Computed values

| Formula | Space group | Case | Functional | Tc from the isotropic Eliashberg equations using r2SCAN with any SOC correction applied [K] |
|---|---|---|---|---|
| CrRu5B12 | P-62m | spin-orbit: if heavy | isotropic Eliashberg theory in r2SCAN | 0.0 |
| EuGe2-type CaSi2 | - | - | isotropic Eliashberg theory in r2SCAN | 0.0 |
| rock-salt ScS | - | - | isotropic Eliashberg theory in r2SCAN | 8.5 |